Computed values

* CsCuFe2Cl8 in C2/m: r²SCAN+U+rVV10 E_hull 87 meV per atom, density 2.95 g cm⁻³
* GaN, substitutional O on the N site neighboring substitutional In on the Ga site (O_N–In_Ga): r2SCAN E_rel (lowest found at r = 3.23 Å, q = +1, zero at the nearest pair) 0.18 eV, E_rel (lowest found at r = 3.73 Å, q = +1, zero at the nearest pair) 0.16 eV, E_rel (lowest found at r = 3.74 Å, q = +1, zero at the nearest pair) 0.15 eV, E_rel (lowest found at r = 4.54 Å, q = +1, zero at the nearest pair) 0.13 eV
* Y4C2Sb in Cmcm: r2SCAN mean Bader effective charge QB of Y 1.65 e, mean Bader effective charge QB of C -2.30 e, mean Bader effective charge QB of Sb -1.90 e
* Au3Cu contact to InP(001): r²SCAN with HSE06 band edges (remark: this method failed its lab check) electron barrier height 0.50 eV, hole barrier height 0.84 eV
* Fe2CuAl3 in P4/mmm, +1.5% uniaxial strain along [110]: r2SCAN (remark: doubtful: the cells may be in different spin or electronic states, so their differences needn't come from the stated change) lowest ω_opt(Γ) (< 0 if imaginary) 129.2 cm⁻¹
* (001) La3Ni2B2N3 surface in I4/mmm, no spin: r2SCAN specific surface energy 0.94 J/m^2
* HfTiO4 in P-1: r2SCAN mean on-site force constant Φii of Hf 348 N/m, mean on-site force constant Φii of Ti 372 N/m, mean on-site force constant Φii of O 229 N/m
* CsRbGa2S4 in C2: rev-vdW-DF2 computed electronic band gap 2.91 eV
* ScZr2Ga in P4/mmm: r2SCAN C11 129 GPa, C12 75.4 GPa, C13 61.6 GPa, C33 120 GPa, C44 60.7 GPa, C66 44.6 GPa
* Ag2SbAlTe4 in I-4: BEEF-vdW lowest ω_opt(Γ) (< 0 if imaginary) 19.18 cm⁻¹
* Y3In4Ge in I4/mcm: r2SCAN real dielectric function ε1(633 nm) -2.9, imaginary part of the dielectric constant at a wavelength of 633 nm 19
* RbCON4H in P-1: r2SCAN specific heat at constant volume at 298 K 0.602 J g⁻¹ K⁻¹
* 4H-Ge in P63/mmc: PET-OMat-S (machine-learned potential) bulk modulus K 54 GPa [experimental value: Ge (diamond, Fd-3m): bulk modulus = 75 GPa (300 K)]
* CaRu2PN in Cmcm: r2SCAN enthalpy of formation -0.77 eV atom⁻¹
* P63/mmc Hf(10-11) on P21/c As2Se3(010): r²SCAN+rVV10 shortest interatomic distance across the interface 2.57 Å, interface dipole barrier -0.701 eV
* Ti3AlO in Cmcm: r2SCAN resistivity–mean free path product along the worst axis 28.4 ×10⁻¹⁶ Ω m²
* largely disordered RuY gate on a-ZrO2, with 4.5 O/nm² at the interface: r²SCAN with HSE06 band edges (remark: a learned potential made the glass; doubtful) hole barrier height 4.402 eV
* ferroelectric LiTaO3, substitutional La on the Li site (La_Li): r²SCAN with HSE06 band edges (remark: further charges may be stable) no-phonon line energy for hole trapping by the defect in charge state +1 4.82 eV
* Sr2RhZrO6 in Fm-3m: r2SCAN volume-specific absorption cross-section σ_abs/V of a small sphere in H₂O (400–700 nm) 2.4 μm²/μm³, volume-specific absorption cross-section σ_abs/V of a small sphere in H₂O (700–1350 nm) 1.3 μm²/μm³
* Re2MoS5Se in Cm: rVV10 G_VRH 30.18 GPa, E_Hill 76.26 GPa, Hill-averaged Poisson ratio 0.263
* Ni3TiSb2(PO4)6 in R3: r²SCAN+U effective DOS Nv (T = 300 K) 1e+21 cm^-3, E(VB) − E(VB−1) in the spin channel of the valence-band maximum 0.00 eV, splitting between the highest spin-up and highest spin-down valence states 0.03 eV
* V3AlN in Cmcm, on the lattice of V3GaN: r²SCAN+rVV10 DOS near EF (about ±0.2 eV) 0.764 states/eV per atom
* orthorhombic YF3, N diffusing interstitially, charge state -3: HSE06 (remark: r2SCAN's barrier changed by +0.31 eV from the smaller supercell to the larger, so it may not be converged in the cell's size; r2SCAN's value in the smaller cell, where this and the later corrections are taken, differs from the larger cell's by 0.31 eV; this method missed its lab check) activation energy for migration along [0 0 1] 1.58 eV
* C20H20CoN6O10 in P-1: r²SCAN+rVV10 shifted to the HSE06 gap computed offset of the absorption onset above the band gap 0.01 eV, absorption coefficient at 589 nm from direct transitions 0.00 per μm, ideal solar conversion efficiency of a 0.5 micron thick PV cell without phonon-assisted absorption 9.8 %
* NbFe5 in F-43m, at 6 GPa: PBEsol+DMFT largest screened d-shell local moment in the paramagnetic phase 2.325 μB, largest instantaneous d-shell magnetic moment 2.657 μB
* C2H6O6Zn in P21/c: r²SCAN+rVV10 electron occupation of the 2p subshell per oxygen atom 4.9, barycentre of the filled part of the O 2p band referenced to the valence band edge Ev -3.55 eV
* KBaAmO4 in I4mm: r2SCAN electron occupation of the 5f subshell per americium atom 5.8, barycentre of the filled part of the Am 5f band referenced to the valence band edge Ev -1.32 eV, electron occupation of the 2p subshell per oxygen atom 4.8, barycentre of the filled part of the O 2p band referenced to the valence band edge Ev -2.39 eV
* Rb2CdZn3F12 in R-3m: HSE06 computed electronic band gap 0.00 eV
* RbK2HoV2O8 in P-3m1: r2SCAN volume per atom 16.5 Å³ per atom
* CsLiBi2Se4 in Cmcm: r²SCAN+rVV10 Li–Se nearest-neighbor distance 2.47 Å, Bi–Se nearest-neighbor distance 2.90 Å, Cs–Se nearest-neighbor distance 3.48 Å
* GaAs, substitutional N on the As site neighboring substitutional C on the As site (N_As–C_As): HSE06 magnetic moment (q = -1) 0 μB
* AsO2 in P21/m: r²SCAN+rVV10 electron occupation of the 4s subshell per arsenic atom 1.0, barycentre of the filled part of the As 4s band referenced to the valence band edge Ev -7.58 eV, electron occupation of the 4p subshell per arsenic atom 1.4, barycentre of the filled part of the As 4p band referenced to the valence band edge Ev -4.80 eV, electron occupation of the 2p subshell per oxygen atom 4.9, barycentre of the filled part of the O 2p band referenced to the valence band edge Ev -3.11 eV